formula; space group; method; ρ_calc [g/cc]; mean NN distance [Å]; a [Å]; length of lattice vector c [Å]; mean Ni–neighbor distance (8 nearest neighbors) [Å]; mean Cu–neighbor distance (8 nearest neighbors) [Å]
Cu5NiSn3Sb3; R3; r2SCAN; 8.152; 2.566; 7.150; 15.15; 2.612; 2.664